CsCN7 (cesium 5-azidotetrazolate) (P212121, orthorhombic) | r2SCAN | vibrational free energy at 50 K: 117 meV atom⁻¹ | vibrational free energy at 100 K: 113 meV atom⁻¹ | vibrational free energy at 200 K: 99 meV atom⁻¹ | vibrational free energy at 298 K: 79 meV atom⁻¹ | vibrational free energy at 600 K: -10 meV atom⁻¹ | vibrational free energy at 1000 K: -175 meV atom⁻¹
GdNaO2 (I41/amd, tetragonal) | r2SCAN | vibrational free energy at 50 K: 49 meV atom⁻¹ | vibrational free energy at 100 K: 47 meV atom⁻¹ | vibrational free energy at 200 K: 35 meV atom⁻¹ | vibrational free energy at 298 K: 14 meV atom⁻¹ | vibrational free energy at 600 K: -90 meV atom⁻¹ | vibrational free energy at 1000 K: -286 meV atom⁻¹
Zn2Si2AsP3 (C2, monoclinic) | r2SCAN | vibrational free energy at 50 K: 50 meV atom⁻¹ | vibrational free energy at 100 K: 48 meV atom⁻¹ | vibrational free energy at 200 K: 35 meV atom⁻¹ | vibrational free energy at 298 K: 14 meV atom⁻¹ | vibrational free energy at 600 K: -89 meV atom⁻¹ | vibrational free energy at 1000 K: -285 meV atom⁻¹
Fr2S2 (Immm) | r²SCAN+rVV10 | vibrational free energy at 50 K: 18 meV atom⁻¹ | vibrational free energy at 100 K: 7 meV atom⁻¹ | vibrational free energy at 200 K: -29 meV atom⁻¹ | vibrational free energy at 298 K: -77 meV atom⁻¹ | vibrational free energy at 600 K: -266 meV atom⁻¹ | vibrational free energy at 1000 K: -576 meV atom⁻¹
VMnLa2O6 (P21/c, monoclinic) | r²SCAN+U | vibrational free energy at 50 K: 55 meV atom⁻¹ | vibrational free energy at 100 K: 53 meV atom⁻¹ | vibrational free energy at 200 K: 42 meV atom⁻¹ | vibrational free energy at 298 K: 22 meV atom⁻¹ | vibrational free energy at 600 K: -76 meV atom⁻¹ | vibrational free energy at 1000 K: -263 meV atom⁻¹
CaB6O10 (P21/c) | r2SCAN | vibrational free energy at 50 K: 125 meV atom⁻¹ | vibrational free energy at 100 K: 124 meV atom⁻¹ | vibrational free energy at 200 K: 119 meV atom⁻¹ | vibrational free energy at 298 K: 110 meV atom⁻¹ | vibrational free energy at 600 K: 55 meV atom⁻¹ | vibrational free energy at 1000 K: -63 meV atom⁻¹
orthorhombic calcium silicon nitride | r2SCAN | vibrational free energy at 50 K: 87 meV atom⁻¹ | vibrational free energy at 100 K: 86 meV atom⁻¹ | vibrational free energy at 200 K: 80 meV atom⁻¹ | vibrational free energy at 298 K: 67 meV atom⁻¹ | vibrational free energy at 600 K: -3 meV atom⁻¹ | vibrational free energy at 1000 K: -149 meV atom⁻¹
Ca5Te4S (Immm, orthorhombic) | r²SCAN+rVV10 | vibrational free energy at 50 K: 25 meV atom⁻¹ | vibrational free energy at 100 K: 20 meV atom⁻¹ | vibrational free energy at 200 K: -3 meV atom⁻¹ | vibrational free energy at 298 K: -38 meV atom⁻¹ | vibrational free energy at 600 K: -187 meV atom⁻¹ | vibrational free energy at 1000 K: -444 meV atom⁻¹
SrGe2O5 (P-1, triclinic) | r2SCAN | vibrational free energy at 50 K: 72 meV atom⁻¹ | vibrational free energy at 100 K: 70 meV atom⁻¹ | vibrational free energy at 200 K: 62 meV atom⁻¹ | vibrational free energy at 298 K: 47 meV atom⁻¹ | vibrational free energy at 600 K: -34 meV atom⁻¹ | vibrational free energy at 1000 K: -197 meV atom⁻¹
MoMg3N4 (C2/m, monoclinic) | r2SCAN | vibrational free energy at 50 K: 78 meV atom⁻¹ | vibrational free energy at 100 K: 77 meV atom⁻¹ | vibrational free energy at 200 K: 71 meV atom⁻¹ | vibrational free energy at 298 K: 59 meV atom⁻¹ | vibrational free energy at 600 K: -12 meV atom⁻¹ | vibrational free energy at 1000 K: -161 meV atom⁻¹
rock-salt RbI (Fm-3m) | r²SCAN+rVV10 | vibrational free energy at 50 K: 8 meV atom⁻¹ | vibrational free energy at 100 K: -4 meV atom⁻¹ | vibrational free energy at 200 K: -46 meV atom⁻¹ | vibrational free energy at 298 K: -100 meV atom⁻¹ | vibrational free energy at 600 K: -309 meV atom⁻¹ | vibrational free energy at 1000 K: -648 meV atom⁻¹
rhombohedral aluminum fluoride | r2SCAN | vibrational free energy at 50 K: 72 meV atom⁻¹ | vibrational free energy at 100 K: 71 meV atom⁻¹ | vibrational free energy at 200 K: 65 meV atom⁻¹ | vibrational free energy at 298 K: 51 meV atom⁻¹ | vibrational free energy at 600 K: -25 meV atom⁻¹ | vibrational free energy at 1000 K: -180 meV atom⁻¹
CoK6S4 (P63mc, hexagonal) | r²SCAN+rVV10 | vibrational free energy at 50 K: 27 meV atom⁻¹ | vibrational free energy at 100 K: 22 meV atom⁻¹ | vibrational free energy at 200 K: 1 meV atom⁻¹ | vibrational free energy at 298 K: -31 meV atom⁻¹ | vibrational free energy at 600 K: -175 meV atom⁻¹ | vibrational free energy at 1000 K: -424 meV atom⁻¹
AuBaO2 (C2/m, monoclinic) | r2SCAN | vibrational free energy at 50 K: 44 meV atom⁻¹ | vibrational free energy at 100 K: 39 meV atom⁻¹ | vibrational free energy at 200 K: 21 meV atom⁻¹ | vibrational free energy at 298 K: -7 meV atom⁻¹ | vibrational free energy at 600 K: -133 meV atom⁻¹ | vibrational free energy at 1000 K: -358 meV atom⁻¹
Ca2N2S (C2/c, monoclinic) | r2SCAN | vibrational free energy at 50 K: 55 meV atom⁻¹ | vibrational free energy at 100 K: 53 meV atom⁻¹ | vibrational free energy at 200 K: 40 meV atom⁻¹ | vibrational free energy at 298 K: 18 meV atom⁻¹ | vibrational free energy at 600 K: -89 meV atom⁻¹ | vibrational free energy at 1000 K: -288 meV atom⁻¹
ThPtSn (F-43m) | r2SCAN | vibrational free energy at 50 K: 18 meV atom⁻¹ | vibrational free energy at 100 K: 11 meV atom⁻¹ | vibrational free energy at 200 K: -17 meV atom⁻¹ | vibrational free energy at 298 K: -57 meV atom⁻¹ | vibrational free energy at 600 K: -224 meV atom⁻¹ | vibrational free energy at 1000 K: -506 meV atom⁻¹